Calculated properties

| Formula | Space group | System | Theory | a-axis κph within one 100 nm crystallite [W m⁻¹ K⁻¹] | κL along b in a single 100 nm grain [W m⁻¹ K⁻¹] | Intragrain lattice thermal conductivity along c for a grain size of 100 nm [W m⁻¹ K⁻¹] |
|---|---|---|---|---|---|---|
| monoclinic CaMg2Al2N4 | Cm | evaluated at temperature T = 600 K | DFT (r2SCAN) | 3.8 | 7.0 | 3.9 |